Calculated properties

Formula & Space group & Functional & Layer ionisation energy [eV] & Layer electron affinity [eV] & Layer thickness between outermost nuclei [Å] & Layer spacing in the crystal [Å] & Shortest contact between layers [Å] \\
\hline
SnS & Cmcm & r2SCAN+rVV10 & 5.26 & 3.18 & 2.29 & 5.70 & 3.92 \\